First-principles data

CuMnPdO4 (No. 74) / r²SCAN+U / ratio of bulk modulus to shear modulus 3.39 / v_l 6.06 km s⁻¹ / shear-wave speed c_s 2.79 km s⁻¹ / mean sound velocity v_m 3.14 km s⁻¹ / Debye temperature T_D 421 K / theoretical minimum κ_L 1.3 W/(m K)
CrAsO4 (No. 65) / r²SCAN+U / ratio of bulk modulus to shear modulus 1.75 / v_l 8.74 km s⁻¹ / shear-wave speed c_s 4.98 km s⁻¹ / mean sound velocity v_m 5.53 km s⁻¹ / Debye temperature T_D 777 K / theoretical minimum κ_L 2.3 W/(m K)